Simulation summary

* C₆H₄Se₄ in P2₁/c, no. 14: r2SCAN+D3(BJ) unit cell volume (56 atoms) 857.5 Å³, volume per atom 15.31 Å³